Calculated properties

Compound; Symmetry; Theory; Result
LaRhSr; #156; r2SCAN+rVV10; "volume of the unit cell 104.2 Å³; number of formula units Z 1"
C3NNb6; #146; DFT-r2SCAN; volume of the unit cell (hexagonal axes, Z = 3) 385.5 Å³
C2Ta3W; #164; DFT-r2SCAN; "volume of the unit cell 161.0 Å³; number of atoms in the cell 12"
Br2Fe; #164; r2SCAN+U+rVV10; "volume of the unit cell 76.50 Å³; number of atoms in the cell 3"
MoN2V; #164; DFT-PBEsol; "volume of the unit cell 36.49 Å³; number of formula units Z 1"
BiNb2V; #123; HSEsol+SOC; volume of the unit cell (Z = 1) 71.44 Å³
Ta2O5; Pbam; DFT-PBE; volume of the unit cell (14 atoms) 251.3 Å³
Ag3PSe4; #31; r2SCAN+rVV10; "volume of the unit cell 380.2 Å³; number of formula units Z 2; volume per atom 23.76 Å³"
Mg3O2Se; #71; r2SCAN+D3(BJ); volume of the unit cell (12 atoms) 155.2 Å³
CuKSe3Zr; #63; DFT-r2SCAN; volume of the unit cell (24 atoms) 584.2 Å³
MnP-type GePt; -; DFT-PBE; "volume of the unit cell 134.9 Å³; number of atoms in the cell 8; volume per atom 16.87 Å³"
Al2Se3S2; Cm; DFT-r2SCAN; "volume of the unit cell 333.4 Å³; number of formula units Z 2"
K6MgO24P6Ta2; #148; r2SCAN+rVV10; volume of the unit cell (hexagonal axes, 117 atoms) 1775 Å³
ordered Y2CoNi3Si0.5Ge3.5; #121; DFT-PBEsol; volume of the unit cell (40 atoms) 610.6 Å³
Nb3Si; #221; MS2; "volume of the unit cell 66.20 Å³; number of formula units Z 1"
As2CaH4O8; #2; DFT-r2SCAN; volume of the unit cell (Z = 2) 325.8 Å³
ordered MgSn0.5Si0.5As2; #82; PET-OMAD-S (machine-learned potential); volume of the unit cell (16 atoms) 406.8 Å³
rhombohedral Bi2Te3; #166; DFT-r2SCAN; "volume of the unit cell (hexagonal axes) 548.2 Å³; number of formula units Z 3"
ordered AlP0.5As0.5; #160; PET-OMAD-S (machine-learned potential); "volume of the unit cell (hexagonal axes) 519.2 Å³; number of atoms in the cell 24"
HfGa2Al3; P-4m2; PET-OMAD-S (machine-learned potential); "volume of the unit cell 104.9 Å³; number of formula units Z 1"
Mn8Ni5Rh3; #221; DFT-r2SCAN; "volume of the unit cell 209.3 Å³; number of formula units Z 1"
Br2Cs; #12; r2SCAN+D3(BJ)-ATM+SOC; "volume of the unit cell 524.4 Å³; number of formula units Z 4"
CSi2; #12; DFT-PBE; "volume of the unit cell 160.8 Å³; number of formula units Z 4"
TiS3; P21/m; PET-OMat-S+D3(BJ) (machine-learned potential); volume of the unit cell (Z = 2) 140.9 Å³